First-principles data

Ni3Pt (space group I4/mmm); DFT-r2SCAN; CIE 1976 lightness: 87; CIELAB red-green coordinate a*: -1; b* value: 0.00; C*_ab: 1
RbKFeBr4 (space group P-1); r2SCAN+U+rVV10; electron effective mass m_n* (density of states): 26 m_e; effective density of states in the conduction band at room temperature: 3.4e+21 cm⁻³; energy distance to the next-lowest conduction band with the same spin orientation: 0.00 eV; effective mass (holes): 47 m_e; hole DOS mass m_dh: 17 m_e; effective DOS N_v (T = 300 K): 1.7e+21 cm⁻³
PmAgCr2O8 (space group I-4m2); DFT-HSE06 (remark: 4f levels left out); calculated smallest direct band-gap energy E_g,dir: 2.63 eV
DyCoSn (space group Pnma); DFT-r2SCAN; free-carrier plasma frequency: 1.54 eV; rms Fermi velocity ⟨v_F²⟩^(1/2): 1.96 ×10⁵ m/s; ρ·λ: 45.3 ×10⁻¹⁶ Ω m²; lowest plasma frequency ω_p: 1.46 eV; maximum plasma energy ħω_p: 1.60 eV; resistivity scaling figure of merit ρλ for the best axis: 44.4 ×10⁻¹⁶ Ω m²
AgNiAuO4 (space group Imma); r2SCAN+U; EFG V_zz (Ag): -4.35 ×10²¹ V/m²; EFG V_zz (Ni): 6.58 ×10²¹ V/m²; (V_xx − V_yy)/V_zz at the Ni site: 0.12; abs(C_Q) for Ni: 25.8 MHz; highest zero-field quadrupole resonance frequency of the Ni nuclei: 12.9 MHz
BiSiSe3 (space group R-3), oxygen at the selenium position; r2SCAN+rVV10 with HSE06 band edges (remark: further charges may be stable); trap level E_t − E_v (0/2-): 0.92 eV; trap depth E_c − E_t (0/2-): 0.38 eV
D022 VNi3 (space group I4/mmm); phonons alone in r2SCAN, at 300 K; electronic mean free path ℓ at room temperature from r²SCAN, with any spin–orbit coupling correction included: 9.7 nm; phonon-limited electrical resistivity at room temperature: 13.65 μΩ-cm
Pd4AuIn3 (space group P4/mmm), neutral Au-on-In antisite (site 2 of 3), 32-atom cell; DFT-r2SCAN; DOS near E_F (about ±0.4 eV): 0.345 states/eV per atom